DFT results

Compound & Symmetry & Method & Result \\
\hline
Sc$_{2}$TaCo$_{2}$ & Cmmm, no. 65 & MACE-MPA-0 (machine-learned potential) & unit-cell volume (10 atoms) 172.8 Å³ \\
AuAg$_{4}$ & Immm, no. 71 & DFT-PBEsol & unit cell volume (Z = 2) 167.0 Å³ \\